| compound | space group | functional | net moment [μB/formula unit] |
|---|---|---|---|
| Sc6Rh2Ga | Immm | r²SCAN | 0.00 |